formula & space group & functional & remark & result \\
\hline
monoclinic Ga2S3 & Cc & r²SCAN & - & conventional cell volume 436.8 Å³; number of atoms in the cell 20; volume per atom 21.84 Å³ \\
CoCu2Al3 & P4/mmm & PET-OMat-S (machine-learned potential) & - & unit cell volume 75.96 Å³; number of formula units Z 1; volume per atom 12.66 Å³ \\
Hf6Zn4InPb & I4/mmm & r²SCAN & - & cell volume 461.5 Å³; number of atoms in the cell 24 \\
CaAuMgSi2 & I-4m2 & MS-PBEl & - & unit cell volume 195.4 Å³; number of atoms in the cell 10; volume per atom 19.54 Å³ \\
K3Cr(CN)6 & P2_1/c & r²SCAN & - & unit cell volume (64 atoms) 1220 Å³ \\
Zn7S6Se & R3m & Stillinger-Weber (force field) & - & unit cell volume (hexagonal axes, 42 atoms) 850.1 Å³ \\
Ho2Fe2Si2C & C2/m & r²SCAN & - & unit-cell volume 215.2 Å³; number of formula units Z 2; volume per atom 15.37 Å³ \\
Cd2UOsO8 & Cmmm & r²SCAN & - & cell volume (24 atoms) 321.6 Å³ \\
SrSnO3 & R-3 & PBEsol & - & unit cell volume (hexagonal axes, 30 atoms) 440.9 Å³ \\
Ra3Zn2Ga & C2/c & r²SCAN & - & cell volume V (24 atoms) 892.8 Å³ \\
Ni3TeO6-type ScSbMn2O6 & - & r²SCAN & not the ground state & conventional cell volume (hexagonal axes) 347.0 Å³; number of atoms in the cell 30 \\
BaSr7Ge16 & Pm & PBEsol & - & cell volume V (24 atoms) 630.7 Å³ \\